Simulation summary

Within r2SCAN+rVV10, K2Mn3Te4 (Ibam) is found to have an electron density-of-states effective mass of 3.1 m0, an effective conduction band density of states (300 K) of 1.4e+20 cm⁻³, a separation between the lowest conduction band and the next one of the same spin of 0.00 eV, a hole effective mass mp* of 1.7 m0, a density of states effective mass of holes of 4.2 m0 and an effective density of states in the valence band at 300 K of 2.2e+20 cm⁻³.